Computed values

According to DFT-PBEsol, SnCo4Ge7 (space group #215) has a unit cell volume of 181.8 Å³ and a number of formula units Z of 1.
According to r2SCAN+rVV10, MoNbS4 (space group #187) has a unit cell volume of 113.0 Å³ and a number of atoms in the cell of 6.
According to DFT-PBEsol, Ti4VN4 (space group I4/m) has a unit cell volume of 179.7 Å³ and a number of atoms in the cell of 18.
According to DFT-PBEsol, SnZnCl6 (space group #148) has a unit cell volume (hexagonal axes) of 543.8 Å³, a number of atoms in the cell of 24 and a volume per atom of 22.66 Å³.
At the DFT-PBEsol level, In2ZnSiN4 (space group #121) shows a unit cell volume (16 atoms) of 202.7 Å³.
At the r2SCAN+rVV10 level, silver(I) telluride (space group #1) shows a unit cell volume of 423.7 Å³ and a number of atoms in the cell of 18.
At the DFT-PBEsol level, CuNiGe (space group #38) shows a unit cell volume of 165.1 Å³, a number of atoms in the cell of 12 and a volume per atom of 13.76 Å³.
At the DFT-r2SCAN level, PtLa4Te3 (space group #65) shows a unit cell volume (Z = 2) of 529.6 Å³ and a volume per atom of 33.10 Å³.